According to PET-MAD, anharmonic (SCPH), on a structure that the potential relaxed and DFT didn't, Cs2SnSb2 in Ibam (temperature: 600) has a MLP-based SCPH phonon entropy Sph at 600 K of 355.5 J/(mol K).